DFT results

DFT (r2SCAN) predicts that Ni4Cu4Ru in I4/mmm, No. 139 has a unit cell volume of 204.9 Å³ and a number of formula units Z of 2. AM05 gives TiNiCuIn in F-43m a unit cell volume (16 atoms) of 226.0 Å³. r2SCAN+D3(BJ) gives Bi7SbSe12 in Pm a unit cell volume of 565.8 Å³, a number of atoms in the cell of 20 and a volume per atom of 28.29 Å³. DFT (r2SCAN) gives K2TiRuO6 in Amm2 a unit cell volume (Z = 2) of 285.1 Å³. r2SCAN+rVV10 gives TlBiS2 (thallium bismuth sulfide) in I41/amd, No. 141 a unit cell volume (Z = 4) of 416.2 Å³ and a volume per atom of 26.01 Å³. DFT (r2SCAN) predicts that NiRu5W2 in Amm2, No. 38 has a unit cell volume of 218.8 Å³ and a number of formula units Z of 2. DFT-PBE predicts that AlInCu2O4 in P-3m1, No. 164 has a unit cell volume (8 atoms) of 97.86 Å³. DFT (r2SCAN) gives Hf3ScNi3TlTe8 in P3m1, No. 156 a unit cell volume of 502.2 Å³, a number of atoms in the cell of 16 and a volume per atom of 31.39 Å³. DFT-PBEsol gives Al2Si2O7 in C2/m a unit cell volume (22 atoms) of 215.3 Å³. SevenNet-l3i5 (machine-learned potential) gives NiZn2O3 in P-3m1, No. 164 a unit cell volume (6 atoms) of 59.32 Å³ and a volume per atom of 9.887 Å³. GFN1-xTB (tight binding) gives Al4PAs3 in Amm2 a unit cell volume of 344.6 Å³ and a number of atoms in the cell of 16. r2SCAN+rVV10 predicts that PdH2I4 in P-1, No. 2 has a unit cell volume of 211.8 Å³, a number of formula units Z of 1 and a volume per atom of 30.25 Å³. DFT-PBEsol predicts that PbBaSrF6 in P3m1, No. 156 has a unit cell volume (9 atoms) of 156.8 Å³. PET-OMat-S (machine-learned potential) predicts that Al2In2P3As in R3m, No. 160 has a unit cell volume (hexagonal axes) of 580.8 Å³ and a number of formula units Z of 3. DFT (r2SCAN) predicts that Mg17PdAl11 in Cm has a unit cell volume (58 atoms) of 1125 Å³. DFT (r2SCAN) predicts that Ti4TaAl5 in P4/mmm has a unit cell volume of 161.6 Å³ and a number of formula units Z of 1.